Compound	Symmetry	Method	Cohesive energy missed by the RPA [eV atom⁻¹]
rhombohedral P3O6F3	R3m	derived from diffusion Monte Carlo on cohesion (with LDA's fixed nodes) and from the RPA on formation and cohesion (on r2SCAN's orbitals)	0.28